Calculated properties

CaGaGeY [Amm2] was studied in r2SCAN, where its single-crystal elastic constant C11 equals 133 GPa, its single-crystal elastic constant C12 equals 35.8 GPa, its single-crystal elastic constant C13 equals 29.3 GPa, its single-crystal elastic constant C22 equals 109 GPa, its single-crystal elastic constant C23 equals 37.2 GPa and its single-crystal elastic constant C33 equals 118 GPa.